Calculations on O on P's site next to Si on Ga's site in zinc-blende GaP (space group F-43m) with r2SCAN yield a minimum computed energy of the pair at 4.52 Å relative to the pair at its shortest separation (total charge +2) of 0.11 eV.

With r2SCAN, we obtain for the P(Si)-B(Si) associate in zinc-blende silicon carbide a minimum computed energy of the pair at 4.36 Å relative to the pair at its shortest separation (total charge 0) of 0.16 eV.

With r2SCAN, we obtain for the Ga(Ge)-Ga(Ge) associate in germanium a minimum computed energy of the pair at 4.01 Å relative to the pair at its shortest separation (total charge -2) of -0.28 eV, a minimum computed energy of the pair at 4.71 Å relative to the pair at its shortest separation (total charge -2) of -0.34 eV and a minimum computed energy of the pair at 5.68 Å relative to the pair at its shortest separation (total charge -2) of -0.36 eV.

With r2SCAN, we obtain for the Si(B)-C(B) associate in c-boron nitride a minimum computed energy of the pair at 3.61 Å relative to the pair at its shortest separation (total charge +2) of -0.26 eV.